{"formula": "cubic inverse perovskite Ca₃SiO", "xc": "r2SCAN+D3(BJ)-ATM", "volume of the conventional unit cell (Z = 1) [Å³]": 102.1, "volume per atom [Å³]": 20.43}
{"formula": "chalcopyrite CdSnP2", "sg": "I-42d", "xc": "DFT-LDA", "volume of the conventional unit cell (Z = 4) [Å³]": 389.9}
{"formula": "Li2CuCr2O8", "sg": "P-1", "xc": "r2SCAN meta-GGA", "volume of the conventional unit cell [Å³]": 152.8, "number of formula units Z": 1}
{"formula": "HCdOBr", "sg": "P6₃mc", "xc": "DFT (PBEsol)", "volume of the conventional unit cell [Å³]": 128.0, "number of atoms in the cell": 8}
{"formula": "FeCo₆Pt₇", "sg": "C2/m", "xc": "DFT (PBEsol)", "volume of the conventional unit cell (Z = 2) [Å³]": 363.6}
{"formula": "BaAgSb", "sg": "P63/mmc", "xc": "revPBE0", "volume of the conventional unit cell (6 atoms) [Å³]": 195.0}
{"formula": "Pt5Sn", "sg": "C2/m", "xc": "DFT (PBEsol)", "volume of the conventional unit cell (Z = 2) [Å³]": 188.7}
{"formula": "ZnSe", "xc": "DFT (PBEsol)", "volume of the conventional unit cell [Å³]": 178.8, "number of formula units Z": 4}